## Se3Zr (No. 63), at a pressure of 4 GPa
r²SCAN+D3(BJ) results
distance from zirconium to the furthest atom in its first coordination sphere: 2.811 angstrom
ΔV/V: -8.127 %